Ac3Cu4Si4 (space group Immm) was studied in r²SCAN, where its formation enthalpy equals -0.51 eV per atom.

Within r2SCAN+rVV10, Pnma LaLuO3(001) on P4/nmm LaOCl(001) is found to have a work of separation of 0.65 J/m2, a shortest interfacial contact distance of 2.44 Å and an interface dipole potential step ΔV of -0.92 eV.

Within r²SCAN, rhombohedral Sc4Au3Ge (space group R-3m) is found to have an imaginary part of the dielectric constant due to interband transitions at 0.5 eV of 91, an imaginary part of the dielectric constant due to interband transitions at 0.75 eV of 31, an imaginary part of the dielectric constant due to interband transitions at 1 eV of 19, an imaginary part of the dielectric constant due to interband transitions at 1.25 eV of 13, an imaginary part of the dielectric constant due to interband transitions at 1.5 eV of 11 and an imaginary part of the dielectric constant due to interband transitions at 2 eV of 9.6.

monoclinic NbMoS3 (space group P21/m) was studied in r²SCAN, where its bare plasma frequency ωpl equals 2.73 eV, its vF,rms equals 4.22 ×10⁵ m/s, its ρ0λ product equals 30.1 ×10⁻¹⁶ Ω m², its min. plasma freq. equals 0.80 eV, its maximum Drude plasma frequency equals 4.37 eV and its ρ0λ along the best axis equals 12.0 ×10⁻¹⁶ Ω m².